DFT results

| compound | space group | theory | result |
|---|---|---|---|
| cubic CaMg$_3$ | Fm$\bar{3}$m | r2SCAN meta-GGA | magnetic moment 0.00 μB/formula unit |
| monoclinic Bi$_2$CoTiO$_6$ | Pm | r²SCAN+U | magnetic moment 0.00 μB per formula unit |
| tetragonal Zn$_{16}$Ge$_{15}$Sb$_{32}$Po | P$\bar{4}$ | HSEsol | total magnetic moment 0.00 μB per formula unit |
| AgPbAuO2 | C2/c | r²SCAN+rVV10 | magnetic moment per formula unit 0.00 μB |